Task: estimate the DFT (PBE) result for tetragonal cesium tin triiodide.
Answer: cell volume V 490.0 Å³ and number of atoms in the cell 10

Q: What does BLYP give for PtRh4 (I4/m)?
A: The cell volume V (Z = 2) is 152.2 Å³.

Task: estimate the DFT (r2SCAN) result for Sc2Hf3N4 (P-3m1).
Answer: cell volume V (9 atoms) 117.1 Å³ and volume per atom 13.01 Å³

Q: What does MACE-MPA-0 (machine-learned potential) give for calcium monosilicide (Fm-3m)?
A: The cell volume V is 227.8 Å³ and the number of atoms in the cell is 8.